Computed values

Within r²SCAN, Fe6ZnGe (#187) is found to have a Re(ε) at 633 nm of -2.0 and an Im(ε) at 633 nm of 22.
Within r²SCAN+rVV10, Sr3CrAs3 (Cmce) is found to have a μ_0M_s of 0.18 T.
CuScTe2 (P2/m) was studied in r²SCAN+rVV10, where its interband ε2 at 0.5 eV equals 0.04, its interband ε2 at 0.75 eV equals 0.51, its interband ε2 at 1 eV equals 4.3, its interband ε2 at 1.25 eV equals 9.5, its interband ε2 at 1.5 eV equals 13 and its interband ε2 at 2 eV equals 11.
YCuMgSe3 (#11) was studied in r²SCAN, where its energy above hull (E_hull) equals 24 meV atom⁻¹, its cohesion energy equals 4.31 eV/atom and its density equals 5.34 g cm⁻³.
A neutral Ca-site vacancy (V_Ca) in Ca2Cr3O8 (#12) (26-atom cell) was studied in HSE06, where its near-Fermi-level density of states (DOS, window half-width ≈ 0.4 eV) equals 0.022 states/eV per atom, its spin polarization near the Fermi level equals 100 %, its total spin magnetic moment of the cell equals 10 μB and its maximum spin magnetic moment on a single atom equals 1.864 μB.
La3CdAlS7 (#173) was studied in r²SCAN, where its Raman shift Δν̃ of the most intense peak equals 272 cm^-1, its area % of the strongest Raman peak equals 9, its differential Raman cross section per unit volume of the strongest line equals 130 ×10⁻⁹ per cm per sr, its Raman efficiency (total) equals 1600 ×10⁻⁹ per cm per sr and its mean optical dielectric constant equals 6.35.
MoReC (#33) was studied in r²SCAN, where its atomic volume equals 12.1 Å³/atom.
A-site-ordered perovskite EuCu3Fe4O12 was studied in HSE06, where its maximum absolute local magnetic moment on Eu (atomic-sphere integration) equals 5.98 μB and its maximum absolute local magnetic moment on Fe (atomic-sphere integration) equals 3.98 μB.